crystal	space group	functional	result
AlTaO4	Cmc21	SevenNet-l3i5 (machine-learned potential)	cell volume V (24 atoms) 293.5 Å³; volume per atom 12.23 Å³
monoclinic V<sub>7</sub>RuSr<sub>16</sub>O<sub>32</sub>	#12	r2SCAN+U	cell volume V (Z = 2) 1490 Å³
AlB3P2As2	P3m1	r2SCAN+D3(BJ)-ATM+SOC	cell volume V 115.8 Å³; number of formula units Z 1
YbPuSi2O7	C2	r2SCAN	cell volume V 293.0 Å³; number of formula units Z 2
hexagonal Mn<sub>2</sub>Dy<sub>3</sub>C<sub>6</sub>	#176	PBE	cell volume V (Z = 2) 281.8 Å³
tetragonal Al<sub>4</sub>Cu<sub>3</sub>Pt	#123	r2SCAN+rVV10	cell volume V (Z = 1) 106.1 Å³
In2Al2P3As	P3m1	LDA	cell volume V (8 atoms) 183.8 Å³
tetragonal AlInAuAgTe<sub>4</sub>	#82	HSE06+D3	cell volume V 486.2 Å³; number of atoms in the cell 16
Na2MgMnO4	P2/c	r2SCAN+U	cell volume V (Z = 2) 162.1 Å³; volume per atom 10.13 Å³
rhombohedral Bi<sub>6</sub>HgRh<sub>2</sub>	#148	r2SCAN+D4	cell volume V (hexagonal axes, 54 atoms) 1424 Å³
tetragonal CdRb<sub>2</sub>O<sub>2</sub>	#139	HSE06	cell volume V 251.3 Å³; number of formula units Z 2
orthorhombic Cu<sub>2</sub>BeGeSe<sub>4</sub>	#38	optPBE-vdW	cell volume V 342.1 Å³; number of atoms in the cell 16